DFT results

MgAuCu2 (I4/mmm)
functional: HISS+SOC
unit cell volume (Z = 2): 117.3 Å³
volume per atom: 14.67 Å³

ordered Ga6Te2.5Se0.5S2 (P2/m)
functional: MACE-MPA-0 (machine-learned potential)
cell volume: 508.5 Å³
number of atoms in the cell: 22

FeBe2P2 (P-3m1)
functional: PBE
volume of the conventional unit cell (Z = 1): 56.25 Å³

AgAlSe4Zn2 (I-4)
functional: r2SCAN+rVV10
volume of the conventional unit cell (16 atoms): 373.6 Å³

AlBa2O6Ta (Fm-3m)
functional: SCAN+rVV10
cell volume: 501.7 Å³
number of formula units Z: 4

Sr2HfNbSe6 (P4/mmm)
functional: PBEsol
cell volume: 263.7 Å³
number of formula units Z: 1

Ni2SnZn (Fm-3m)
functional: r2SCAN
unit cell volume: 214.7 Å³
number of formula units Z: 4

hcp V (P63/mmc)
functional: PET-OMat-S (machine-learned potential)
unit cell volume (2 atoms): 27.75 Å³
volume per atom: 13.87 Å³